Computed values

Compound	Symmetry	Functional	Result
KIn2CrF6	Pnnm	r2SCAN+U	magnetic moment 0.30 μB/atom
Mg7Ag3	C2/m	DFT (r2SCAN)	mean Bader charge (Mg) 1.36 e; mean Bader charge (Ag) -3.17 e